Calculated properties

Calculations on Sc2PdGa9 (P4/mmm) with r2SCAN yield a reflectance at a wavelength of 450 nm of 70 %, a reflectance at a wavelength of 550 nm of 70 %, a reflectance at a wavelength of 633 nm of 70 % and a reflectance at a wavelength of 650 nm of 70 %.
With r2SCAN+U+rVV10, we obtain for Fr2CrBr4 (I4/mmm) a reflectance at a wavelength of 450 nm of 9 %, a reflectance at a wavelength of 550 nm of 7 %, a reflectance at a wavelength of 633 nm of 6 % and a reflectance at a wavelength of 650 nm of 6 %.
Calculations on Ba2NiIr3Sn4 (P-4m2) with r2SCAN yield a reflectance at a wavelength of 450 nm of 45 %, a reflectance at a wavelength of 550 nm of 57 %, a reflectance at a wavelength of 633 nm of 56 % and a reflectance at a wavelength of 650 nm of 56 %.
Calculations on Y3Mg4S8 (#12) with r2SCAN yield a reflectance at a wavelength of 450 nm of 17 %, a reflectance at a wavelength of 550 nm of 15 %, a reflectance at a wavelength of 633 nm of 12 % and a reflectance at a wavelength of 650 nm of 11 %.
Calculations on Pd6AgAu5 (#65) with r2SCAN yield a reflectance at a wavelength of 450 nm of 52 %, a reflectance at a wavelength of 550 nm of 60 %, a reflectance at a wavelength of 633 nm of 65 % and a reflectance at a wavelength of 650 nm of 65 %.
With r2SCAN, we obtain for IrPd2In3 (#65) a reflectance at a wavelength of 450 nm of 40 %, a reflectance at a wavelength of 550 nm of 38 %, a reflectance at a wavelength of 633 nm of 42 % and a reflectance at a wavelength of 650 nm of 45 %.
With r2SCAN, we obtain for TiTa4Fe5 (#123) a reflectance at a wavelength of 450 nm of 53 %, a reflectance at a wavelength of 550 nm of 52 %, a reflectance at a wavelength of 633 nm of 55 % and a reflectance at a wavelength of 650 nm of 55 %.
Calculations on YbCo2Si2 (I4/mmm) with r2SCAN yield a reflectance at a wavelength of 450 nm of 41 %, a reflectance at a wavelength of 550 nm of 44 %, a reflectance at a wavelength of 633 nm of 54 % and a reflectance at a wavelength of 650 nm of 55 %.
With r2SCAN, we obtain for PdPtP (#62) a reflectance at a wavelength of 450 nm of 52 %, a reflectance at a wavelength of 550 nm of 53 %, a reflectance at a wavelength of 633 nm of 59 % and a reflectance at a wavelength of 650 nm of 60 %.
Calculations on PtAu (#65) with r2SCAN yield a reflectance at a wavelength of 450 nm of 59 %, a reflectance at a wavelength of 550 nm of 67 %, a reflectance at a wavelength of 633 nm of 71 % and a reflectance at a wavelength of 650 nm of 71 %.
Calculations on Hf2RhIn (#123) with r2SCAN yield a reflectance at a wavelength of 450 nm of 47 %, a reflectance at a wavelength of 550 nm of 49 %, a reflectance at a wavelength of 633 nm of 51 % and a reflectance at a wavelength of 650 nm of 51 %.
With r2SCAN, we obtain for Ta4GeB2As (P-6m2) a reflectance at a wavelength of 450 nm of 44 %, a reflectance at a wavelength of 550 nm of 48 %, a reflectance at a wavelength of 633 nm of 52 % and a reflectance at a wavelength of 650 nm of 53 %.